When FeCo₃B₄ (Pmn2₁) is calculated with r2SCAN meta-GGA, the net magnetic moment is 0.00 μB/formula unit.
We ran r²SCAN+rVV10 on BiI3-type ferric chloride (remark: not the ground state) and found that its net magnetic moment is 5.0 μB/formula unit.
We ran HSE06 hybrid DFT on Ba₂CuO₂Cl (R3̄m) and found that its net magnetic moment is 0.00 μB/formula unit.
When WCo (R3̄m) is calculated with optB88-vdW, the net magnetic moment is 0.50 μB/formula unit.
We ran r²SCAN+rVV10 on gadolinium borate (P2₁) (remark: the magnetic order is undecided) and found that its net magnetic moment is 7.0 μB/formula unit.
We ran vdW-DF3-opt2 on uranium trisilicide (Pm3̄m) and found that its net magnetic moment is 0.00 μB/formula unit.
When copper peroxide (Fd3̄m) is calculated with DFT (PBE) (remark: another spin order may be lower), the net magnetic moment is 0.99 μB/formula unit.
When Au2MoCO6 (P-1) is calculated with r²SCAN+rVV10, the net magnetic moment is 0.15 μB/formula unit.
When Tl₂Ni₃Fe₃Te₆ (P6̄) is calculated with r2SCAN meta-GGA, the net magnetic moment is 0.00 μB/formula unit.
When LiInSeS (Pmm2) is calculated with HSE06 hybrid DFT, the net magnetic moment is 0.00 μB/formula unit.
When HfSe₅ (Cmcm) is calculated with r²SCAN+rVV10, the net magnetic moment is 0.00 μB/formula unit.
When bismuth antimonide (Imm2) is calculated with r²SCAN+rVV10, the net magnetic moment is 0.00 μB/formula unit.
When Am₄Pd₃Cu (Pmm2) is calculated with r2SCAN meta-GGA, the net magnetic moment is 28.34 μB/formula unit.
When NaZn9Si2 (I41/amd) is calculated with r2SCAN meta-GGA, the net magnetic moment is 0.00 μB/formula unit.
When GaBr₂O₄(ClO₂) (C2) is calculated with r2SCAN meta-GGA, the net magnetic moment is 0.00 μB/formula unit.
When Cs₃Ir₂H₉ (R3̄c) is calculated with r2SCAN meta-GGA, the net magnetic moment is 0.00 μB/formula unit.
When Heusler Co₂ZrAl is calculated with r2SCAN meta-GGA, the net magnetic moment is 0.00 μB/formula unit.
When Mg₂MnRuN₄ (I4̄) is calculated with r2SCAN meta-GGA, the net magnetic moment is 3.00 μB/formula unit.
We ran r2SCAN meta-GGA on HgCrTeO6 (C2/c) and found that its net magnetic moment is 0.00 μB/formula unit.
When DyCoGa₅ (P4/mmm) is calculated with DFT (PBEsol) (remark: other calculations of this phase find no net moment), the net magnetic moment is 4.55 μB/formula unit.
We ran r²SCANh on HgCdO2 (C2/m) and found that its net magnetic moment is 0.00 μB/formula unit.
When BaTiN₂ (P6̄m2) is calculated with DFT (PBEsol) (remark: doubtful: it relaxed to a cell whose proportions differ from the given one's by over 8%; another spin order may be lower), the net magnetic moment is 0.59 μB/formula unit.
When Sr₃VCrO₆ (C2/c) is calculated with PBE+U (remark: another spin order may be lower), the net magnetic moment is 1.00 μB/formula unit.
We ran HSE06 hybrid DFT on RbYZnO₃ (R3m) and found that its net magnetic moment is 0.00 μB/formula unit.
We ran DFT (PBEsol) on WNbCr2C3 (Cm) (remark: another spin order may be lower) and found that its net magnetic moment is 0.76 μB/formula unit.
When Ta₂Re (I4/mmm) is calculated with r2SCAN meta-GGA, the net magnetic moment is 0.00 μB/formula unit.
When Tm₃Mn₃Ga₂Si (P6̄2m) is calculated with r2SCAN meta-GGA (remark: 4f moments left out), the net magnetic moment is 0.00 μB/formula unit.
We ran r2SCAN meta-GGA on V3Cr3Ge2 (R32) (remark: the magnetic order is undecided) and found that its net magnetic moment is 0.6 μB/formula unit.
When CaHf₂N₂ (P3m1) is calculated with r2SCAN meta-GGA, the net magnetic moment is 0.00 μB/formula unit.
We ran DFT (PBEsol) on Mn₃Ir₂Se₈ (C2/m) (remark: not the ground state) and found that its net magnetic moment is 10.99 μB/formula unit.
We ran r²SCAN+U on Ca₂MnO₃ (C2/m) and found that its net magnetic moment is 0.00 μB/formula unit.
We ran r²SCAN+U on SrLaFeSnO₆ (Pc) and found that its net magnetic moment is 0.00 μB/formula unit.